First-principles data

When Hf3TiO8 [P-1] is calculated with r2SCAN, the wavenumber of the highest-lying longitudinal polar phonon is 817 1/cm. When the (10-11) surface of Sr4HfO6 [R-3c] (ending in Sr over O, from the bulk band edges) is calculated with HSE06, the surface EA is -0.3 eV.